Calculated properties

formula & symmetry & method & density of states within about 0.4 eV of the Fermi level [states/eV per atom] \\
\hline
ZrAuCu4 & F-43m & r²SCAN-L & 0.443 \\